Task: estimate the vdW-DF-cx result for Ca3PbSe4 (P4/mmm).
Answer: unit cell volume (Z = 1) 214.6 Å³

Task: estimate the PET-OMat-S+D3(BJ) (machine-learned potential) result for SiSSe (P3m1).
Answer: unit cell volume (3 atoms) 59.40 Å³